First-principles data

| formula | symmetry | system | lab value | method | remark | result |
|---|---|---|---|---|---|---|
| Cs<sub>2</sub>Pd<sub>3</sub>Se<sub>4</sub> | Fmmm | - | - | r2SCAN+rVV10 | - | energy above the convex hull 0.0 meV/atom; E<sub>coh</sub> per atom 3.71 eV atom⁻¹; crystal density 5.89 g/cm³ |
| C<sub>16</sub>H<sub>14</sub>BrNO<sub>4</sub> | P2<sub>1</sub> | - | - | r2SCAN+rVV10 | - | energy above the convex hull 285 meV/atom; E<sub>coh</sub> per atom 5.01 eV atom⁻¹; crystal density 1.78 g/cm³ |
| wurtzite ZnS | P63mc | P on S's site | ZnS (phase not stated): defect level above the valence band = 550 meV (for P, acceptor) | HSE06 hybrid DFT | - | charge-state transition level (2+/+) referenced to the VBM 0.02 eV; charge-state transition level (2+/+) under the CBM 3.42 eV; charge-state transition level (+/0) referenced to the VBM 0.41 eV; donor ionization energy (+/0) 3.02 eV; acceptor ionization energy (0/-) 0.89 eV; charge-state transition level (0/-) under the CBM 2.55 eV |
| LaCo3Si2 | P6/mmm | - | - | r2SCAN meta-GGA | - | Si 3p PDOS per atom integrated over occupied states 2.9; normalized first moment of the occupied Si 3p projected density of states about E<sub>F</sub> -3.96 eV |
| cesium hexachlorotitanate | Fm-3m | p-type carriers | - | HSE06+SOC | - | thermopower at 600 K for a doping level of 1e+18 cm⁻³ 809 uV/K; thermopower at 600 K for a doping level of 1e+19 cm⁻³ 611 uV/K; thermopower at 600 K for a doping level of 1e+20 cm⁻³ 413 uV/K; thermopower at 600 K for a doping level of 1e+21 cm⁻³ 216 uV/K |
| CoB2O4 | C2/c | at 300 K | - | r2SCAN+U | - | size of cubic forces relative to harmonic forces in per cent for classical thermal motion 11; 4ph percentage of the scattering rate of heat-carrying modes 8; off-diagonal contribution to lattice thermal conductivity in percent 3 |
| orthorhombic perovskite lanthanum gallate | - | Ga interstitial, growth conditions giving the lowest defect formation energy | - | r2SCAN with HSE06 band edges | further charges may be stable | ΔH<sub>f</sub> (E<sub>F</sub> = E<sub>VBM</sub> + E<sub>g</sub>/2) 4.73 eV |
| CrCu<sub>2</sub>Te<sub>4</sub> | I-42m | - | - | r2SCAN+rVV10 | - | stacking period per layer in the parent crystal 5.81 Å; shortest interlayer contact 3.79 Å |
| Cu<sub>3</sub>Ni | Cmmm | (001) facet, terminated by a half-occupied layer of NiCu, with 2 Cu beneath | - | r2SCAN meta-GGA | - | Ni surface-atom displacement along the outward normal, referenced to the slab center -0.23 Å; Cu surface-atom displacement along the outward normal, referenced to the slab center -0.14 Å |
| AuSn(10-11) (P6<sub>3</sub>/mmc)/MnO(100) (Fm-3m) stack | - | - | - | r2SCAN+rVV10 | - | shortest interatomic distance across the interface 2.46 Å |
| Ba<sub>4</sub>PSn | C2/c | - | - | r2SCAN meta-GGA | - | V<sub>zz</sub>(Sn) 4.96 ×10²¹ V/m²; Sn quadrupolar asymmetry parameter η<sub>Q</sub> 0.77; V<sub>zz</sub>(P) 1.57 ×10²¹ V/m²; P quadrupolar asymmetry parameter η<sub>Q</sub> 0.36 |
| AuCs<sub>3</sub>Si<sub>4</sub> | Pmmn | - | - | r2SCAN meta-GGA | - | electron effective mass along c 0.36 m_0; electron effective mass m<sub>e</sub>* along the b direction 1.0 m_0; electron effective mass along [100] 1.0 m_0 |
| SrPd7 | Fm-3m | - | - | HSE12 | - | cell volume per atom 16.5 Å³/atom |
| La4BiSbN | Cmcm | - | - | r2SCAN+rVV10 | - | Sb quadrupolar coupling magnitude 73.0 MHz; highest ν<sub>NQR</sub>(Sb) 21.1 MHz; V<sub>zz</sub>(N) 2.06 ×10²¹ V/m²; N quadrupolar asymmetry parameter η<sub>Q</sub> 0.08; N quadrupolar coupling magnitude 1.02 MHz; highest ν<sub>NQR</sub>(N) 0.782 MHz |
| Ba<sub>5</sub>O<sub>6</sub>Sr | C2/m | - | - | r2SCAN+D3(BJ)-ATM | - | reciprocal of the direction-averaged inverse hole effective mass 1.031 m_0 |
| Ti<sub>2</sub>W | I4/mmm | - | - | r2SCAN meta-GGA | - | width of the energy range where the principal components of Re ε differ in sign 0.00 eV; ⟨ε<sub>2</sub>^inter⟩ (800–2500 nm) 34 |